GGA-PBEsol gives TaVMo$_{2}$S$_{6}$Se$_{2}$ (Pm) (remark: another spin order may be lower) a total magnetic moment per formula unit of 0.85 μB.
r2SCAN+rVV10 gives Cu2CdSiTe2S2 (C2) a net moment of 0.00 μB/formula unit.
vdW-DF-cx gives 2H-NbSe$_{2}$ a total magnetic moment per formula unit of 0.00 μB.
r²SCAN predicts that Sc$_{2}$PtBe (Fm$\bar{3}$m) has a total magnetic moment of 0.00 μB/formula unit.
r²SCAN gives Na2AmIO6 (R-3) a total spin moment per formula unit of 6.0 μB.
rVV10 predicts that Fe$_{4}$Pt$_{5}$ (I4/mmm) has a total spin moment of 12.48 μB per formula unit.
r²SCAN predicts that RbTcF$_{6}$ (R$\bar{3}$m) has a total magnetic moment of 2.0 μB/formula unit.
r2SCAN+U+rVV10 gives NiPd$_{3}$O$_{4}$ (P2/m) (remark: the magnetic order is undecided) a net moment of 1.8 μB/formula unit.
HSE predicts that KO$_{3}$ (Imm2) has a net magnetic moment of 0.00 μB per formula unit.
r²SCAN gives Y$_{2}$ThNi$_{2}$ (C2/m) a magnetic moment of 0.7 μB per formula unit.
r2SCAN+U predicts that Ni$_{7}$(PO$_{4}$)$_{6}$ (P$\bar{1}$) has a total magnetic moment of 10.00 μB/formula unit.
r²SCAN predicts that CeCrPO (P4/nmm) has a magnetic moment per formula unit of 0.00 μB.
r²SCAN predicts that FePt$_{2}$ (I4/mmm) has a magnetic moment of 3.89 μB/formula unit.
r²SCAN predicts that Hf$_{3}$MoZn$_{2}$ (Cmmm) has a magnetic moment of 0.00 μB per formula unit.
r2SCAN+rVV10 predicts that SrPr$_{2}$Sc$_{2}$O$_{7}$ (P2$_{1}$) (remark: 4f moments left out) has a magnetic moment of 0.00 μB/formula unit.
GGA-PBE gives La$_{3}$V$_{2}$N$_{6}$ (I4/mmm) a total spin moment per formula unit of 0.00 μB.
r2SCAN+rVV10 gives La$_{3}$PbC (Pm$\bar{3}$m) a net moment per formula unit of 0.00 μB.
r²SCAN predicts that Na$_{3}$Ta$_{6}$W$_{8}$H$_{15}$ (I4/mmm) has a total magnetic moment per formula unit of 0.00 μB.
r²SCAN predicts that Mn$_{3}$Ge (Pm$\bar{3}$m) (remark: other calculations of this phase find no net moment) has a net moment of 7.16 μB/formula unit.
GGA-PBEsol predicts that TiCoPtAl (F-43m) has a total spin moment of 1.60 μB per formula unit.
r2SCAN+U gives BiMg2FeO6 (R3) a net moment of 0.00 μB/formula unit.
GGA-PBE predicts that AgVO$_{3}$ (C2/c) has a net moment of 0.00 μB/formula unit.
r2SCAN+U gives KMo$_{3}$O$_{8}$ (C2/c) a total spin moment of 0.00 μB per formula unit.
r2SCAN+rVV10 gives irarsite (IrAsS) (P2$_{1}$3) a net moment per formula unit of 0.00 μB.
r²SCAN gives La$_{3}$Tl (Pm$\bar{3}$m) (remark: the magnetic order is undecided) a magnetic moment per formula unit of 1.06 μB.
PW91 predicts that Heusler Ni$_{2}$VSn (Fm$\bar{3}$m) (remark: other calculations of this phase find no net moment) has a net moment of 0.79 μB/formula unit.
GGA-PBE gives CoPtAl$_{2}$ (P4/mmm) a magnetic moment of 0.77 μB per formula unit.
r²SCAN predicts that MgHgCd$_{2}$ (I4/mmm) has a magnetic moment of 0.00 μB per formula unit.
r²SCAN gives Hg$_{10}$Te$_{9}$ (R3m) a total spin moment of 0.00 μB per formula unit.
r2SCAN+U predicts that fergusonite CeNbO$_{4}$ has a magnetic moment per formula unit of 1.00 μB.
HSEsol predicts that Mg$_{2}$CdSe$_{3}$ (Cc) has a magnetic moment per formula unit of 0.00 μB.
r²SCAN predicts that CaNi$_{3}$ (R$\bar{3}$m) (remark: the magnetic order is undecided) has a magnetic moment of 1.05 μB per formula unit.